## AuInTe2 in I-42d
r2SCAN meta-GGA results
cell volume V (Z = 4): 533.8 Å³

## MgGaON in Pca2$_{1}$
r²SCANh results
cell volume V: 186.1 Å³
number of formula units Z: 4

## Be$_{2}$Zn$_{3}$Se$_{4}$Te in R3m
r2SCAN meta-GGA results
cell volume V (hexagonal axes, Z = 3): 648.8 Å³
volume per atom: 21.63 Å³

## PdAu$_{7}$ in Fm-3m
r2SCAN meta-GGA results
cell volume V: 549.4 Å³
number of formula units Z: 4
volume per atom: 17.17 Å³

## anatase TiO2 in I41/amd
PET-OMat-S (machine-learned potential) results
cell volume V (Z = 4): 140.7 Å³

## PbFCl-type LaSF
DFT (PBEsol) results
cell volume V: 110.4 Å³
number of formula units Z: 2

## norsethite BaMg(CO$_{3}$)$_{2}$ in R-3c
PBE0 results
cell volume V (hexagonal axes, 60 atoms): 739.8 Å³

## Co2Si in P63/mmc
MACE-MPA-0 (machine-learned potential) results
cell volume V: 64.89 Å³
number of formula units Z: 2

## Au2P in Fd-3m
DFT (PBE) results
cell volume V: 462.1 Å³
number of formula units Z: 8

## VNb2W3 in P4/mmm
rev-vdW-DF2 results
cell volume V (6 atoms): 96.59 Å³

## Si$_{2}$AlMo$_{2}$N$_{5}$ in R3m
PET-OMat-S (machine-learned potential) results
cell volume V (hexagonal axes): 271.3 Å³
number of atoms in the cell: 30

## CuAg$_{3}$Al$_{4}$O$_{8}$ in R-3m
MACE-MPA-0 (machine-learned potential) results
cell volume V (hexagonal axes): 539.0 Å³
number of formula units Z: 3